K2PbGeBr6 (R3) by r2SCAN+rVV10 => field gradient Vzz (Pb) 2.30 ×10²¹ V/m², field gradient's asymmetry (Pb) 0.00, field gradient Vzz (Ge) 0.28 ×10²¹ V/m², field gradient's asymmetry (Ge) 0.00, quadrupole coupling size (Ge) 1.33 MHz, highest NQR line (Ge) 0.221 MHz
HgInZrI6 (P312) by r2SCAN+rVV10 shifted to the HSE06 gap => refractive index at long wavelengths 2.81, electronic permittivity 7.90, refractive index at 589 nm 2.45, birefringence at long wavelengths 0.490, birefringence at 589 nm 0.078, onset of direct absorption at 1 per μm 0.56 eV
monoclinic Rb5ClF4 (C2/m, monoclinic) by r2SCAN+rVV10 => electron density of states mass 0.47 m_e, effective density of conduction states at 300 K 8e+18 per cm³, distance to the next conduction band 1.79 eV, hole mass 3.8 m_e, hole density of states mass 8.4 m_e, effective density of valence states at 300 K 6.1e+20 per cm³
hexagonal WMoS4 (P-6m2, hexagonal) by r2SCAN+D3(BJ) => volume 18 Å³ per atom
triclinic K2In2B2P4O18H2 (P-1, triclinic) by r²SCAN => quadrupole coupling size (In) 29.0 MHz, highest NQR line (In) 4.66 MHz, field gradient Vzz (H) 4.11 ×10²¹ V/m², field gradient's asymmetry (H) 0.12, quadrupole coupling size (H) 0.284 MHz, highest NQR line (H) 0.221 MHz
wurtzite GaN (P63mc), C on N's site next to Cd on Ga's site by HSE06 => binding energy (positive if they attract) (C_N(+1) + Cd_Ga(+1) → C_N–Cd_Ga(+2)) 3.03 eV, binding energy (positive if they attract) (C_N(0) + Cd_Ga(-1) → C_N–Cd_Ga(-1)) 0.60 eV, binding energy (positive if they attract) (C_N(-1) + Cd_Ga(-1) → C_N–Cd_Ga(-2)) -0.85 eV
tetragonal ZrAsSe (P4/nmm, tetragonal) by r²SCAN => electrons per atom (filled shells, Zr 4d) 2.9, electrons per atom (filled shells, As 4s) 1.6, band centre from the Fermi level (filled shells, As 4s) -11.81 eV, electrons per atom (filled shells, As 4p) 3.4, band centre from the Fermi level (filled shells, As 4p) -4.53 eV, electrons per atom (filled shells, Se 4p) 4.6
face-centered cubic Pt(110) on a B3 BeTe(110) substrate by r2SCAN+rVV10 => shortest distance across 2.31 Å, interface dipole 0.536 eV
α-Sn5Ti6 by r²SCAN => magnetic moment 0.0 μB per atom
monoclinic TiCrNaS4 (Cm, monoclinic) by PBEsol+DMFT => largest lasting moment of a d shell in the paramagnet 3.052 μB, largest instantaneous moment of a d shell 3.283 μB
cubic AlMn4CuSe8 (F-43m, cubic) by r²SCAN => rms displacement along one axis at 298 K (Cu) 0.116 Å, rms displacement along one axis at 298 K (Mn) 0.103 Å, rms displacement along one axis at 298 K (Al) 0.097 Å, rms displacement along one axis at 298 K (Se) 0.102 Å
amorphous Al–B–Si–Ca–O (24.6 at.% Al, 7.9 at.% B, 4.4 at.% Si, 2.8 at.% Ca and 60.3 at.% O) by r2SCAN+rVV10 (remark: a learned potential made the glass) => harmonic heat capacity (100 K) 0.256 J/(g K), harmonic heat capacity (150 K) 0.424 J/(g K), harmonic heat capacity (200 K) 0.570 J/(g K), harmonic heat capacity (250 K) 0.691 J/(g K), harmonic heat capacity (300 K) 0.790 J/(g K), harmonic heat capacity (400 K) 0.934 J/(g K)
cubic GaNi6Y12 (Im-3, cubic) by r²SCAN => field gradient Vzz (Ga) 0.00 ×10²¹ V/m²
monoclinic Bi6HfO16P2 (C2, monoclinic), Bi-site Sn, direct coordinates 0.01 0 0.35, Wyckoff symbol 4c by r2SCAN with HSE06 band edges => unpaired electrons (charge +1) 0.00, unpaired electrons (charge 0) 1, unpaired electrons (charge -1) 0.00
tetragonal BiOI(001) with a tetragonal SrS2(100) overlayer, lattice match 2 by r2SCAN+rVV10 with HSE06 band edges => valence offset (film less substrate) 2.06 eV, conduction offset (film less substrate) 2.43 eV
BaPt2B (Ima2) by r²SCAN => bulk modulus 93 GPa
orthorhombic RuLa3Sr (Cmmm, orthorhombic) by r²SCAN => mean Bader basin volume (Sr) 31.7 Å³, mean Bader basin volume (La) 41.2 Å³, mean Bader basin volume (Ru) 34.7 Å³
monoclinic ScYGeO5 (C2/c, monoclinic) by r²SCAN => density 4.70 g/cm³
orthorhombic In9Ni4La11 (Cmmm, orthorhombic) by r²SCAN => states at the Fermi level 0.61 per eV per atom
tetragonal Bi2InPd7Te2 (I4/mmm, tetragonal), neutral In antisite on the Te site, 24-site supercell, all Δμ = 0 relative to the elemental phases by PBEsol => formation energy 0.1 eV
tetragonal AgTaF6(001) with a monoclinic ScTaO4(010) overlayer by r2SCAN+rVV10 with HSE06 band edges => valence offset (film less substrate) 0.813 eV, conduction offset (film less substrate) 1.41 eV
hexagonal SnZrS2 (P6_3/mmc, hexagonal) by r²SCAN => states at the Fermi level per eV per atom of its element (Zr 4d) 0.69, states at the Fermi level per eV per atom of its element (Sn 5s) 0.081, states at the Fermi level per eV per atom of its element (Sn 5p) 0.36, states at the Fermi level per eV per atom of its element (S 3p) 0.079
monoclinic V2CaO6 (C2/m, monoclinic) by PBEsol => lowest optical phonon at the zone centre (negative if imaginary) 107.3 cm⁻¹
MgPd5Ag2 (I4/mmm) by r²SCAN (remark: metallic, and in good metals electrons carry most of the heat) => bulk over shear modulus 3.11, longitudinal sound speed 4.43 km/s, transverse sound speed 2.10 km/s, mean sound speed 2.37 km/s, Debye temperature 282 K, minimum lattice thermal conductivity 0.77 W/(m K)
orthorhombic VCdNaO4 (Cmcm, orthorhombic) by r²SCAN (remark: has imaginary modes) => most imaginary phonon frequency -13 cm-1, highest phonon frequency 927 cm-1, highest longitudinal phonon frequency at gamma 927 cm-1
P-6m2 WC(11-20) on Pnma SrCO3(001), fit 3 by r2SCAN+rVV10 (remark: this method failed a lab check: work of separation) => work of separation 0.725 J/m²
monoclinic AlAuAg2F6 (C2/m, monoclinic), free carriers (electrons) by HSE06 + spin-orbit coupling => Seebeck coefficient at 300 K (doping 1e+18 per cm³) -567 μV/K, Seebeck coefficient at 300 K (doping 1e+19 per cm³) -371 μV/K, Seebeck coefficient at 300 K (doping 1e+20 per cm³) -190 μV/K, Seebeck coefficient at 300 K (doping 1e+21 per cm³) -60 μV/K
orthorhombic Sr3As4 (Fdd2, orthorhombic) by HSE06 + spin-orbit coupling => undoped conductivity over relaxation time (600 K) 0.00015 ×10¹⁸ per Ω m s, undoped conductivity over relaxation time (900 K) 0.011 ×10¹⁸ per Ω m s
Ta5Ru6Ge (Immm) by r²SCAN => permittivity at 633 nm (ε1) 14, permittivity at 633 nm (ε2) 30
monoclinic NpInI4 (C2/c, monoclinic) by r2SCAN+rVV10 => other spins edge below the valence band top 0.22 eV, other spins edge above the conduction band bottom 0.65 eV
LaPb3–GaP(110) interface by r2SCAN with HSE06 band edges (remark: this method failed its lab check) => electron barrier 1.12 eV, hole barrier 1.11 eV
Bi3TaO7 (P-1) by r2SCAN + spin-orbit coupling => valence spin splitting 0.00 meV, valence spin splitting coefficient α 0.00 eV Å, conduction spin splitting 0.00 meV, conduction spin splitting coefficient α 0.00 eV Å